Formula & Space group & Theory & Result \\
\hline
YAl2Si2 & P-3m1 & SevenNet-0 (machine-learned potential) & volume of the unit cell 101.0 Å³; number of formula units Z 1 \\
InB4N2As3 & R3m & GFN1-xTB (tight binding) & volume of the unit cell (hexagonal axes, Z = 3) 349.6 Å³ \\